Computed values

Within DFT-r2SCAN, orthorhombic TiMnSi2 (Immm, #71) is found to have a volume of 13.1 Å³ per atom.
A Sn_Ga center in tetragonal Ti2ZnGa (P4/mmm, #123) (substitution level 1/8) was studied in r2SCAN+SOC, where its density of states within about 0.4 eV of the Fermi level equals 0.800 states/eV per atom.
orthorhombic Ta3MnFe2 (Cmmm, #65) was studied in DFT-r2SCAN, where its field gradient Vzz (Mn) equals 0.48 ×10²¹ V/m², its field gradient's asymmetry (Mn) equals 0.06, its quadrupole coupling size (Mn) equals 3.79 MHz and its highest NQR line (Mn) equals 1.14 MHz.
tetragonal Sb2O2Te (I4/mmm, #139) was studied in DFT-PBEsol, where its energy of formation equals -0.83 eV per atom.